Simulation summary

Task: estimate the HSE result for LuBiO4 (space group C2/c).
Answer: mean distance from Bi to its 6 nearest neighbours 2.149 Å